formula; space group; theory; result
AgBGeO4; I-4; WC; "volume of the unit cell 167.6 Å³; number of formula units Z 2"
FeIr4Ni4; I4/mmm; PET-OMat-S (machine-learned potential); "volume of the unit cell (Z = 2) 228.2 Å³; volume per atom 12.68 Å³"
SrPdSn3; Fmm2; optB88-vdW; volume of the unit cell (Z = 4) 558.2 Å³
Ca2NbN3; C2/m; GGA-PBE; volume of the unit cell (24 atoms) 312.7 Å³
lithium metaphosphate; C2/c; r²SCAN; "volume of the unit cell 414.4 Å³; number of atoms in the cell 40"
cubic elpasolite Cs2KMnF6; -; PBE+U; "volume of the unit cell 784.8 Å³; number of formula units Z 4"
Ag2ZnSiTe4; Fmm2; SevenNet-l3i5 (machine-learned potential); "volume of the unit cell 986.1 Å³; number of atoms in the cell 32"
LuHf2TaO8; P2/c; r²SCAN; "volume of the unit cell 275.8 Å³; number of atoms in the cell 24"
SrCaHg2Sn2; P3m1; BEEF-vdW; "volume of the unit cell 177.6 Å³; number of atoms in the cell 6"
Fe3In2Si4; Cmcm; GGA-PBEsol; "volume of the unit cell 491.1 Å³; number of atoms in the cell 36"
BaNi6C2; Fd-3m; r2SCAN+rVV10; volume of the unit cell (72 atoms) 956.2 Å³
Na2BiAsSe4; P2/m; r2SCAN+rVV10; "volume of the unit cell 197.1 Å³; number of atoms in the cell 8; volume per atom 24.64 Å³"
Ca3LaY2Te6; C2/m; r2SCAN+rVV10; volume of the unit cell (Z = 2) 742.6 Å³
AcBiOF4; P3m1; r²SCAN; volume of the unit cell (Z = 1) 113.7 Å³
Mg2TeSO8; P-4m2; GGA-PBEsol; volume of the unit cell (12 atoms) 275.8 Å³
Mg4CdS5; I-4m2; GGA-PBEsol; "volume of the unit cell 459.3 Å³; number of formula units Z 2"